DFT results

## orthorhombic Ca2Ga4Ni3 (space group Fmmm)
r2SCAN results
field gradient Vzz (Ca): -1.49 ×10²¹ V/m²
field gradient's asymmetry (Ca): 0.85
quadrupole coupling size (Ca): 1.47 MHz
highest NQR line (Ca): 0.290 MHz
field gradient Vzz (Ga): -5.66 ×10²¹ V/m²
field gradient's asymmetry (Ga): 0.05

## yaroshevskite (Cl2Cu9O18V4)
r2SCAN results
elastic constant (C11): 163 GPa
elastic constant (C12): 53.6 GPa
elastic constant (C13): 42.8 GPa
elastic constant (C22): 103 GPa
elastic constant (C23): 42.9 GPa
elastic constant (C33): 84.3 GPa

## cubic thorium mononitride (100) deposited on orthorhombic Sr2Sn(100)
r2SCAN+rVV10 results
remark: this method failed a lab check: work of separation
work of separation: 0.944 J/m²

## rhombohedral BiAlO3(11-20) deposited on cubic gallium antimonide (110)
r2SCAN+rVV10 results
shortest distance across: 1.90 Å